First-principles data

Compound & Space group & System & Functional & Remark & Result \\
\hline
indium gallium zinc oxide (ZnInGaO4) & #160 & Bi_Ga defect & DD-RSH-CAM & further charges may be stable & zero-phonon line for electron capture in charge state +2 2.36 eV; lattice reorganization energy λ (e⁻ capture, initial q = +2) 1.05 eV; average vibrational quantum for electron capture by a centre of charge +2 78 meV; lower limit on the Huang–Rhys factor for electron capture by a center of charge +2 13.5; classical NMP barrier (e⁻ capture, initial charge state +2) 0.41 eV; emission peak energy for radiative electron capture in charge state +2 1.31 eV \\
Rb2MgPo2 & #72 & - & optB88-vdW & - & computed band gap 1.39 eV \\
PbBeZn2Se4 & P3m1 & - & r2SCAN & - & cell volume per atom 24.4 Å^3/atom \\
Sc2Pd2Zn3 & #12 & - & r2SCAN & - & unscreened plasma frequency 4.45 eV; rms Fermi velocity ⟨v_F²⟩^(1/2) 4.94 ×10⁵ m/s; ρ·λ 13.1 ×10⁻¹⁶ Ω m²; minimum plasma energy ħω_p 3.63 eV; maximum plasma frequency 5.13 eV; ρ × λ (best axis) 10.4 ×10⁻¹⁶ Ω m² \\
LaCuSe2 & #14 & - & HSE06 & - & computed smallest direct gap 1.72 eV; computed SOC-corrected band gap 1.69 eV \\
Sc3IrO6 & #148 & - & r2SCAN & - & cell volume per atom 11.7 Å^3/atom \\
Sr2MgCu3As4 & #115 & - & r2SCAN & - & reflectance dip wavelength 650 nm; R at the reflectance dip 29 % \\
RbNpV2O8 & C2/m & - & r2SCAN+U & - & distance between the nearest vanadium and oxygen atoms 1.61 Å; distance between the nearest neptunium and oxygen atoms 2.03 Å; distance between the nearest rubidium and oxygen atoms 3.00 Å \\